Calculated properties

Crystal, Symmetry, Case, Theory, Result
C₂GdMo, Pnma, "(101)-oriented surface, slab: large", RPBE, ΔE_OH* (RPBE) -2.114 eV
Au₆LiZn₂, P4₂/mnm, "(301)-oriented surface, slab: large", RPBE, ΔE_OH* (RPBE) -0.04 eV; ΔE_H₂O* (RPBE) -0.43 eV; E_ads(OH) − E_ads(H₂O) (RPBE) 0.39 eV